{"formula": "orthorhombic Sn3Te2Se", "sg": "Pnma", "xc": "r2SCAN+rVV10", "volume [Å³/atom]": 30.6}
{"formula": "2H-MoSe2", "sg": "P63/mmc", "case": "Se 3d core level, reference: 2H-NbSe2, in space group 194", "xc": "r²SCAN", "binding energy from the valence band top [eV]": 53.97, "binding energy shift [eV]": 0.87, "initial state part of the shift [eV]": 0.57, "screening part of the shift [eV]": 0.30}
{"formula": "scheelite-type barium molybdate(VI)", "sg": "I4_1/a", "xc": "r²SCAN", "mean phonon frequency (Ba) [cm-1]": 99, "mean phonon frequency (Mo) [cm-1]": 288, "mean phonon frequency (O) [cm-1]": 417}
{"formula": "orthorhombic NiYb2BaO5", "sg": "Immm", "xc": "r2SCAN+U", "mean Bader basin volume (Ba) [Å³]": 22.6, "mean Bader basin volume (Yb) [Å³]": 12.2, "mean Bader basin volume (Ni) [Å³]": 8.3, "mean Bader basin volume (O) [Å³]": 12.8}
{"formula": "tetragonal In3Pd4La2Si", "sg": "P-4m2", "xc": "SevenNet-0 (machine-learned potential)", "remark": "without LO-TO splitting", "highest zone-center phonon [cm-1]": 215}
{"formula": "monoclinic FeNa3B4O9", "sg": "P2_1/m", "xc": "r2SCAN+U", "calculated least direct gap [eV]": 3.37}
{"formula": "orthorhombic ScCuBaSeS2", "sg": "Cmcm", "xc": "HSE06", "calculated least direct gap [eV]": 1.80, "calculated band gap with spin-orbit coupling [eV]": 1.60}
{"formula": "Pm-3m ScPt3(111)/P4_2/mnm MnF2(101) interface", "xc": "r2SCAN+rVV10", "shortest distance across [Å]": 2.01, "interface dipole [eV]": -0.18}
{"formula": "trigonal AgPd2Mg7", "sg": "P3m1", "xc": "PBEsol", "bulk modulus [GPa]": 58}
{"formula": "P6/mmm SrPd5(11-21)/Pmc2_1 AlGaN2(010) [wurtzite (10-10)] interface", "xc": "r2SCAN+rVV10", "remark": "this method failed a lab check: work of separation", "work of separation [J/m²]": 2.30}
{"formula": "monoclinic GaIn3N4", "sg": "Cm", "xc": "r²SCAN", "elastic constant (C11) [GPa]": 246, "elastic constant (C12) [GPa]": 97.3, "elastic constant (C13) [GPa]": 110, "elastic constant (C22) [GPa]": 239, "elastic constant (C23) [GPa]": 107, "elastic constant (C33) [GPa]": 235}
{"formula": "TlDyS2", "sg": "R-3m", "xc": "r2SCAN+rVV10", "vibrational free energy (50 K) [meV/atom]": 26, "vibrational free energy (100 K) [meV/atom]": 19, "vibrational free energy (200 K) [meV/atom]": -6, "vibrational free energy (298 K) [meV/atom]": -43, "vibrational free energy (600 K) [meV/atom]": -198, "vibrational free energy (1000 K) [meV/atom]": -463}
{"formula": "In12Ga6Bi", "sg": "P-1", "xc": "r²SCAN", "calculated band gap with spin-orbit coupling [eV]": 0.00}
{"formula": "brownmillerite AlCoCa2O5", "xc": "r2SCAN+U", "formation energy [eV/atom]": -2.75}
{"formula": "Cu3AsTe2Se2", "sg": "C2", "case": "+3% uniaxial strain along [001], other dimensions held", "xc": "r²SCAN", "calculated band gap [eV]": 0.00}
{"formula": "tetragonal BeZnSe2", "sg": "I-42d", "case": "(102) facet", "xc": "r²SCAN", "surface ionization energy [eV]": 6.12}